DFT results

Calculations on Co$_{3}$O$_{4}$ in Fd$\bar{3}$m with PET-OMat-S+D3(BJ) (machine-learned potential) yield a cell volume (56 atoms) of 529.4 Å³ and a volume per atom of 9.453 Å³.
With rigid-ion Morse (force field), we obtain for TiZrO$_{4}$ in Pmc2$_{1}$ a conventional cell volume of 227.7 Å³ and a number of atoms in the cell of 12.
With PET-OMat-S (machine-learned potential), we obtain for NaLi2P in Fm-3m a cell volume of 243.4 Å³ and a number of formula units Z of 4.
Calculations on Ba2PdPt3Sb4 in P-4m2 with r²SCAN yield a volume of the conventional unit cell (10 atoms) of 243.6 Å³.
Calculations on Y$_{6}$GeTe$_{3}$Se$_{2}$ in C2/m with GGA-PBEsol yield a unit cell volume of 621.0 Å³ and a number of atoms in the cell of 24.
Calculations on Co$_{8}$W$_{2}$NbTa in P3m1 with HISS+SOC yield a unit cell volume of 143.3 Å³ and a number of formula units Z of 1.
With PET-OMat-S (machine-learned potential), we obtain for MnYSi in P4/nmm a unit cell volume (6 atoms) of 110.1 Å³ and a volume per atom of 18.36 Å³.
Calculations on HgSe in Pnma with r2SCAN+D3(BJ) yield a unit cell volume of 221.2 Å³ and a number of atoms in the cell of 8.
With HSE, we obtain for Li3SbO4 in P2/c a cell volume V of 150.8 Å³ and a number of formula units Z of 2.
Calculations on Cr$_{2}$Mg$_{3}$S$_{6}$ in P$\bar{3}$1c with r²SCAN yield a conventional cell volume (22 atoms) of 389.6 Å³ and a volume per atom of 17.71 Å³.
Calculations on CsLiMoP2 in I-4m2 with HSE yield a cell volume V (Z = 2) of 245.1 Å³.
Calculations on Tl2CaSe2 in R-3m with r2SCAN+rVV10 yield a conventional cell volume (hexagonal axes) of 444.8 Å³, a number of atoms in the cell of 15 and a volume per atom of 29.65 Å³.